First-principles data

r²SCAN gives Ag2HgGeTe3S (Cm, monoclinic) a unit-cell volume (Z = 2) of 476.9 Å³.
GGA-PBE predicts that GaAlAs2 (P3m1) has a volume of the unit cell of 94.59 Å³ and a number of formula units Z of 1.
r²SCAN gives V6MnRu (P4/mmm) a cell volume V of 102.1 Å³, a number of formula units Z of 1 and a volume per atom of 12.77 Å³.
r²SCAN+rVV10 gives Pd2Bi3 (R-3c, rhombohedral) a unit cell volume (hexagonal axes) of 752.1 Å³, a number of atoms in the cell of 30 and a volume per atom of 25.07 Å³.
SevenNet-l3i5 (machine-learned potential) gives ordered NiAs0.5Sb0.5 (P-6m2, hexagonal) a unit cell volume of 64.47 Å³ and a number of atoms in the cell of 4.
r²SCAN gives MnNi2Al5 (I4/mmm, tetragonal) a unit-cell volume of 210.6 Å³ and a number of formula units Z of 2.
r²SCAN0 predicts that MgCu2GeTe3Se (Cm, monoclinic) has a unit cell volume of 427.7 Å³ and a number of formula units Z of 2.
r²SCAN predicts that PdO2F (C222_1, orthorhombic) has a volume of the conventional unit cell of 183.9 Å³ and a number of formula units Z of 4.